DFT results

SrMg2InGe in I4mm by optB88-vdW (remark: doubtful: it includes the strain energy of another functional's geometry) -> formation energy per atom -0.47 eV/atom
monoclinic Nb$_2$O$_3$ (niobium oxide) in C2/c, no. 15 by r²SCAN -> formation energy per atom -2.55 eV/atom
triclinic Cs$_4$HgP$_2$S$_8$ in P$\bar{1}$, no. 2 by r2SCAN+rVV10 -> formation energy per atom -0.99 eV/atom
tetragonal La$_2$Mn$_4$AlGa$_3$C$_2$ in I4mm, no. 107 by r²SCAN -> formation energy per atom -0.38 eV/atom
orthorhombic Ag$_2$H$_2$P$_2$O$_7$ in Fddd, no. 70 by r²SCAN -> formation energy per atom -1.57 eV/atom
rhombohedral intermetallic K$_6$AgSn$_2$ in R$\bar{3}$m, no. 166 by r²SCAN -> formation energy per atom -0.17 eV/atom
Sr2PtTeO6 in C2/m by r²SCAN -> formation energy per atom -1.97 eV/atom
Sn$_{0.75}$Mn$_{0.25}$S in Pnma, no. 62, random-alloy phase by r2SCAN+rVV10 (remark: The cell didn't keep the structure that is given, since its atoms moved up to 1.4 Å from their sites, so its values are those of a distorted form) -> formation energy per atom -0.58 eV/atom
L12 NbZn$_3$ by r2SCAN+rVV10 -> formation energy per atom -0.21 eV/atom
CuCoTe6 in R-3 by r²SCAN -> formation energy per atom 0.06 eV/atom
PrPd2In in Fm-3m by PBEsol -> formation energy per atom -0.66 eV/atom
NiV2MoO6 in R3 by BEEF-vdW (remark: not the ground state; doubtful: it includes the strain energy of another functional's geometry) -> formation energy per atom -1.79 eV/atom
rhombohedral Ni$_3$Co$_3$S$_8$ (nickel cobalt sulfide) in R$\bar{3}$m, no. 166 by r²SCAN -> formation energy per atom -0.49 eV/atom
CdSn$_{0.733}$Si$_{0.267}$P$_2$ in I$\bar{4}$2d, no. 122, random-alloy phase by r2SCAN+rVV10 -> formation energy per atom -0.18 eV/atom
CaMg4Rh2 in P42/mnm by r²SCAN -> formation energy per atom -0.32 eV/atom
Ca2Si3 in C2/m by r²SCAN -> formation energy per atom -0.15 eV/atom
triclinic CuIBr$_3$ in P$\bar{1}$, no. 2 by r2SCAN+rVV10 -> formation energy per atom -0.21 eV/atom
rhombohedral Sb$_2$(PO$_4$)$_3$ in R$\bar{3}$, no. 148 by r²SCAN -> formation energy per atom -1.97 eV/atom
rhombohedral Na$_4$Ce$_3$MnS$_8$ (sodium cerium manganese sulfide) in R$\bar{3}$m, no. 166 by r²SCAN -> formation energy per atom -1.84 eV/atom
TiRu3Al2 in Cmmm by r²SCAN -> formation energy per atom -0.80 eV/atom
tetragonal Hg$_2$GeSiBi$_4$ in I$\bar{4}$, no. 82 by r2SCAN+rVV10+SOC -> formation energy per atom 0.25 eV/atom
monoclinic Pr$_2$Te$_4$O$_{11}$ in C2/c, no. 15 by HSE06 -> formation energy per atom -1.81 eV/atom
tetragonal YFeGe$_3$ (yttrium iron germanide) in I4mm, no. 107 by r²SCAN -> formation energy per atom -0.35 eV/atom
orthorhombic NaPtGaO$_4$ (sodium platinum gallium oxide) in Imma, no. 74 by r²SCAN -> formation energy per atom -1.33 eV/atom